According to HISS, Li4SnSe4 (space group Pnma) has a calculated HISS band gap of 2.94 eV and a calculated HISS minimum direct gap minus fundamental gap of 0.10 eV.